First-principles data

- Nb4VRh3 (space group P-4m2, no. 115): GGA-PBE volume of the conventional unit cell 128.9 Å³, number of formula units Z 1
- TaWMoP3 (space group P3m1, no. 156): GGA-PBEsol volume of the unit cell (Z = 1) 87.56 Å³
- SrNb (space group P4/nmm): r2SCAN meta-GGA unit cell volume 2858 Å³, number of formula units Z 38, volume per atom 37.60 Å³
- spherocobaltite (CoCO3): r2SCAN meta-GGA unit cell volume (hexagonal axes, 30 atoms) 277.5 Å³, volume per atom 9.250 Å³